r2SCAN+rVV10 gives Fm-3m Cu(100) on P42/mnm TiO2(100), fit 3 a shortest distance across of 1.93 Å and an interface dipole of -0.876 eV.